DFT results

| formula | space group | functional | result |
|---|---|---|---|
| Ba₂AsH | P4/nmm, tetragonal | PBEsol | conventional cell volume (8 atoms) 219.8 Å³ |
| La₂YO₃ | P3̄m1, trigonal | r2SCAN | conventional cell volume (6 atoms) 95.83 Å³ |